β-magnesium pyrophosphate, S dopant on an O site (S_{O}), site 8j at 0.23 0.15 0.22 by hybrid DFT (HSE06) → double donor level (2+/1+) above Ev 1.63 eV, double donor level (2+/1+) below Ec 5.87 eV, donor level (1+/0) above Ev 1.63 eV, donor level (1+/0) below Ec 5.86 eV